Simulation summary

Calculations on a nanosheet of Mo2SSe2Te (Cm, monoclinic) (1 monolayer) with HSE06+D3 yield a cleaving energy of 0.32 J m-2.
Calculations on a nanosheet of tin platinum sulfide Sn2PtS6 (C2/m, monoclinic) (1 monolayer) with r²SCAN+D3(BJ) yield a cleaving energy of 0.32 J m-2.
Calculations on a nanosheet of zirconium tin sulfide ZrSnS4 (Pmc21, orthorhombic) (1 monolayer) with HSE06+D3 yield a cleaving energy of 0.22 J m-2.
Calculations on a nanosheet of cobalt telluride CoTe (P4/nmm, tetragonal) (4 monolayers) with rVV10 yield a cleaving energy of 0.65 J m-2.
With r²SCAN+D3(BJ), we obtain for a nanosheet of N2S3Cl2 (P21, monoclinic) (1 monolayer) a cleaving energy of 0.26 J m-2.
With PBEsol+D3, we obtain for a nanosheet of AsSeCl (C2/m, monoclinic) (3 monolayers) a cleaving energy of 0.40 J m-2.